DFT results

Th3Sb2N2 (C2/m)
functional: r2SCAN meta-GGA
atomic volume: 25 Å³/atom

Mg₁₄NiBi (P6̄m2)
functional: r2SCAN meta-GGA
density of states at the Fermi energy: 0.41 per eV per atom